DFT results

compound; space group; functional; reflectivity for light of wavelength 450 nm [%]; reflectivity for light of wavelength 550 nm [%]; reflectivity for light of wavelength 633 nm [%]; reflectivity for light of wavelength 650 nm [%]
Ag₃Ni₂O₄; P6₃/mmc, #194; r2SCAN; 38; 33; 34; 33
RbMo3Se3; P63/m; r2SCAN; 41; 37; 33; 33